Crystal  Symmetry  Functional  R2SCAN gap with the coupling [eV]  measured
monoclinic C32H24N2O8Rh2  C2/m  r²SCAN + SOC  1.61  -
monoclinic C11H14Cl3NO6  P21  r²SCAN + SOC  4.21  -
PbN2S2  P212121  r²SCAN + SOC  1.16  -
monoclinic CdCsPbRb  P21/m  r²SCAN + SOC  0.36  -
triclinic CdC2O4·3H2O  P-1  r²SCAN + SOC  4.06  -
trigonal Cl6NaSrY  P-31c  r²SCAN + SOC  5.36  -
Zn2ICl3  Pmm2  r²SCAN + SOC  2.13  -
scheelite-type hafnium orthosilicate  I41/a  r²SCAN + SOC  5.44  HfSiO4 (amorphous): band gap 6.0 eV
monoclinic Ag2BiSe4Y  P2/m  r²SCAN + SOC  0.45  -
cubic Ba2ILiO6  Fm-3m  r²SCAN + SOC  3.07  -
SrYAuSe3  C2/m  r²SCAN + SOC  0.07  -
orthorhombic La2O7SbSc  Imma  r²SCAN + SOC  3.49  -